First-principles data

Q: What does r²SCAN give for Hf₃ZrC₂ (space group Pm, No. 6)?
A: The cell volume (6 atoms) is 99.12 Å³.

Q: What does r2SCAN+SOC give for Hf₂TiV₃In₂C₂ (space group Fmmm, No. 69)?
A: The unit-cell volume is 609.2 Å³ and the number of formula units Z is 4.

Task: estimate the r²SCAN result for Zr₂Cl (space group P3̄m1, No. 164).
Answer: volume of the conventional unit cell (Z = 1) 62.58 Å³

Q: What does r²SCAN give for KMn₂Fe₈GaAs₄ (space group P4/m, No. 83)?
A: The volume of the conventional unit cell is 250.4 Å³ and the number of atoms in the cell is 16.

Task: estimate the GGA-PBEsol result for Ca (space group I4/mmm, No. 139).
Answer: volume of the conventional unit cell 80.81 Å³, number of atoms in the cell 2 and volume per atom 40.41 Å³

Q: What does r²SCAN give for BaRu2Si2 (space group Fddd)?
A: The unit cell volume (Z = 8) is 813.6 Å³.

Task: estimate the SevenNet-l3i5 (machine-learned potential) result for anti-K2NiF4-type Ca₄Sb₂O.
Answer: cell volume (14 atoms) 363.1 Å³ and volume per atom 25.94 Å³

Task: estimate the GGA-PBEsol result for TiCrC2 (space group P63/mmc).
Answer: cell volume V 70.96 Å³ and number of formula units Z 2

Q: What does r2SCAN+D4 give for InGaS₂ (space group Pmn2₁, No. 31)?
A: The unit cell volume is 176.4 Å³ and the number of formula units Z is 2.

Q: What does r2SCAN+rVV10 give for CdSnO3 (space group Cmcm)?
A: The cell volume (20 atoms) is 237.9 Å³.

Q: What does r²SCAN give for NiTe7Se8O32 (space group P1)?
A: The unit cell volume is 735.4 Å³, the number of atoms in the cell is 48 and the volume per atom is 15.32 Å³.

Q: What does GGA-PBE give for Al₃P₂As (space group Imm2, No. 44)?
A: The cell volume (12 atoms) is 261.0 Å³.

Q: What does SCAN+rVV10 give for CuAuCdSnTe4 (space group I-4)?
A: The volume of the unit cell (16 atoms) is 489.7 Å³.

Q: What does HSE03 give for cubic antiperovskite Ca₃GeO (space group Pm3̄m, No. 221)?
A: The unit cell volume (5 atoms) is 105.6 Å³.

Task: estimate the GGA-PBEsol result for Nb8Ir (space group I4/mmm).
Answer: unit-cell volume 306.7 Å³, number of atoms in the cell 18 and volume per atom 17.04 Å³

Task: estimate the PET-OMat-S (machine-learned potential) result for LaFe₂BiO₆ (space group R32, No. 155).
Answer: volume of the unit cell (hexagonal axes, 30 atoms) 372.9 Å³

Task: estimate the GGA-PBEsol result for Au2Cu (space group P-3m1).
Answer: cell volume V 46.82 Å³ and number of atoms in the cell 3

Q: What does HSE give for Ag2TlInS4 (space group I-4)?
A: The unit cell volume (Z = 2) is 404.1 Å³.

Q: What does r²SCAN give for NiFeO(PO₄) (space group Pnma, No. 62)?
A: The cell volume is 343.7 Å³ and the number of formula units Z is 4.

Task: estimate the r²SCAN result for Ti₂Ta₂AlC₃ MAX phase.
Answer: cell volume (Z = 2) 199.7 Å³

Q: What does SevenNet-0 (machine-learned potential) give for Cs2Rb3CuSb2 (space group R3m)?
A: The volume of the unit cell (hexagonal axes, Z = 3) is 1018 Å³.

Task: estimate the r²SCAN result for Hg₂Pb₄SeTe₅ (space group P3m1, No. 156).
Answer: unit cell volume (12 atoms) 498.5 Å³

Task: estimate the r²SCAN result for BaCaF₂ (space group R3̄m, No. 166).
Answer: conventional cell volume (hexagonal axes) 315.6 Å³ and number of formula units Z 3

Task: estimate the r²SCAN result for Be₂Hg₃SSe₄ (space group I4̄m2, No. 119).
Answer: volume of the unit cell 467.8 Å³ and number of formula units Z 2

Task: estimate the GGA-PBEsol result for FeNiB (space group Fmmm, No. 69).
Answer: volume of the conventional unit cell (24 atoms) 207.1 Å³ and volume per atom 8.630 Å³

Task: estimate the PBEsol+U result for Cu₂ScAlO₄ (space group C2/m, No. 12).
Answer: conventional cell volume 179.4 Å³, number of formula units Z 2 and volume per atom 11.21 Å³

Task: estimate the GGA-PBEsol result for n = 3 Ruddlesden–Popper Sr₄Ti₃O₁₀.
Answer: cell volume V (Z = 2) 429.5 Å³

Task: estimate the PET-OMAD-S+D3(BJ) (machine-learned potential) result for Sc4In2YGaN8 (space group Immm).
Answer: cell volume 367.5 Å³ and number of formula units Z 2

Q: What does GGA-PBE give for ErAu3 (space group Pm-3m)?
A: The unit cell volume (4 atoms) is 81.04 Å³.

Q: What does Stillinger-Weber (force field) give for Cd₂ZnTe₃ (space group P3m1, No. 156)?
A: The cell volume is 191.7 Å³ and the number of atoms in the cell is 6.

Task: estimate the MACE-MPA-0 (machine-learned potential) result for LaPdInO₄ (space group I4mm, No. 107).
Answer: cell volume (Z = 2) 192.3 Å³ and volume per atom 13.74 Å³

Task: estimate the r²SCAN result for KInCl₂F₂ (space group Cmcm, No. 63).
Answer: unit cell volume 558.2 Å³ and number of atoms in the cell 24